| Compound | Symmetry | Method | Remark | Result |
|---|---|---|---|---|
| monoclinic CsLaSiO4 | P21/c | r²SCAN | - | magnetic moment 0.00 μB per formula unit |
| hexagonal Pd3Tl2Bi | P6/mmm | r²SCAN | - | total spin moment 0.00 μB/formula unit |
| tetragonal LiMnS2 | I41/amd | r2SCAN+rVV10 | - | net magnetic moment 0.00 μB/formula unit |
| Cu2CdSnO4 | Imm2 | GGA-PBEsol | not the ground state | total magnetic moment per formula unit 0.63 μB |